r2SCAN meta-GGA predicts that Nb3Ru4Zn in P4/mmm has a volume of the conventional unit cell (8 atoms) of 121.0 Å³.
HISS gives SrAuZn2Sn in I4mm a conventional cell volume of 229.2 Å³, a number of atoms in the cell of 10 and a volume per atom of 22.92 Å³.
r2SCAN meta-GGA gives orthorhombic Bi2WO6 in Pca21 a unit cell volume of 499.3 Å³ and a number of formula units Z of 4.
PET-OMAD-S (machine-learned potential) gives Al5InP5As in R3 a unit cell volume (hexagonal axes) of 777.1 Å³ and a number of formula units Z of 3.
r2SCAN meta-GGA gives V3Re in Fm-3m a unit cell volume of 215.1 Å³ and a number of formula units Z of 4.
r2SCAN meta-GGA predicts that ZrTaAlC in P-3m1 has a unit-cell volume (8 atoms) of 125.9 Å³ and a volume per atom of 15.74 Å³.
SOGGA gives YCuTe2O8 in P-1 a volume of the unit cell (Z = 1) of 145.0 Å³.
r2SCAN meta-GGA gives Sr4Al6O12Te in I-43m a cell volume (46 atoms) of 828.9 Å³ and a volume per atom of 18.02 Å³.
PET-OMat-S (machine-learned potential) predicts that CsCl-type RuSi has a cell volume (Z = 1) of 25.31 Å³.
rigid-ion Morse (force field) gives CaAl2O4 in P21/m a unit cell volume of 143.5 Å³ and a number of formula units Z of 2.
DFT-LDA predicts that MgCu2-type ZrV2 has a conventional cell volume of 370.5 Å³, a number of atoms in the cell of 24 and a volume per atom of 15.44 Å³.
r2SCAN+rVV10 predicts that Re2SCl8 in C2/m has a unit cell volume (22 atoms) of 590.5 Å³.
r2SCAN meta-GGA gives Ga3NPSb in P3m1 a unit cell volume of 118.6 Å³ and a number of atoms in the cell of 6.
DFT (PBEsol) gives K2Sb2STe2Se in P1 a cell volume V of 274.6 Å³ and a number of atoms in the cell of 8.
r2SCAN meta-GGA predicts that Li2MgC3 in P-4n2 has a unit cell volume (12 atoms) of 130.1 Å³.
r2SCAN meta-GGA predicts that CaLaPdZn in Amm2 has a volume of the conventional unit cell of 205.8 Å³ and a number of atoms in the cell of 8.
DFT (PBEsol) predicts that SrCa3Au2Sb2 in P-4m2 has a conventional cell volume of 210.7 Å³ and a number of atoms in the cell of 8.
r2SCAN+rVV10 gives InMo3Te3 in P63/m a cell volume V (14 atoms) of 356.3 Å³.
r2SCAN+rVV10 gives Sn2Sb2Te4S in P-3m1 a unit cell volume (Z = 1) of 275.2 Å³.
PET-OMat-S+D3(BJ) (machine-learned potential) predicts that Mo2SSe3 in P2/m has a conventional cell volume of 230.0 Å³ and a number of formula units Z of 2.
r2SCAN meta-GGA gives LiAgScAlS4 in I-4 a volume of the conventional unit cell of 351.1 Å³ and a number of formula units Z of 2.
HSE06 hybrid DFT predicts that PdNiCuAl in I-4m2 has a volume of the unit cell (Z = 2) of 100.6 Å³.
r2SCAN+rVV10 predicts that NaLiNpSe3 in P21/m has a conventional cell volume of 289.3 Å³, a number of formula units Z of 2 and a volume per atom of 24.11 Å³.
r2SCAN+rVV10 predicts that K6In2NHS5 in P1 has a volume of the unit cell (15 atoms) of 406.6 Å³.
PET-OMat-S (machine-learned potential) gives YLu3S4Te2 in C2 a volume of the conventional unit cell (20 atoms) of 578.8 Å³.
mBEEF gives CaCuAl in P-6m2 a unit-cell volume of 65.32 Å³, a number of atoms in the cell of 3 and a volume per atom of 21.77 Å³.
SevenNet-l3i5 (machine-learned potential) gives RhAu4 in Immm a conventional cell volume (10 atoms) of 172.9 Å³ and a volume per atom of 17.29 Å³.
r2SCAN+D3(BJ) predicts that Pt3PdSe8 in R-3m has a cell volume V (hexagonal axes) of 804.5 Å³, a number of atoms in the cell of 36 and a volume per atom of 22.35 Å³.
DFT (PBE) gives L12 ScIr3 a volume of the conventional unit cell of 61.28 Å³, a number of formula units Z of 1 and a volume per atom of 15.32 Å³.
r2SCAN meta-GGA predicts that SrSc2TiS6 in P-3m1 has a unit cell volume (Z = 1) of 228.6 Å³.
MACE-MPA-0 (machine-learned potential) predicts that HfZrTiGeO8 in I-4 has a unit cell volume (24 atoms) of 261.6 Å³.
PET-OMat-S (machine-learned potential) gives CrPt4 in P-1 a unit cell volume of 75.24 Å³, a number of formula units Z of 1 and a volume per atom of 15.05 Å³.